SeO2 (selenium dioxide) (Cc, No. 9) / r2SCAN+rVV10 / shortest Se–O bond length: 1.61 Å